First-principles data

Q: What does RPA@r2SCAN give for zirconium monotelluride (F-43m, no. 216)?
A: The ΔH_f is -0.13 eV/atom.

Q: What does DFT-r2SCAN give for Ga8Zn2Ag (C2/m, no. 12)?
A: The volume-specific absorption cross-section σ_abs/V of a small sphere in H₂O (400–700 nm) is 6.8 μm²/μm³ and the volume-specific absorption cross-section σ_abs/V of a small sphere in H₂O (700–1350 nm) is 2.4 μm²/μm³.

Task: estimate the DFT-r2SCAN result for Cu2Au5 (C2/c).
Answer: (ρλ)_max (worst transport axis) 11.2 ×10⁻¹⁶ Ω m²

Task: estimate the r2SCAN+rVV10 result for Pm-3m CuAu3(111) on C2/c SnNb2O6(100).
Answer: closest atomic contact across the interface 2.72 Å and interface dipole barrier 1.11 eV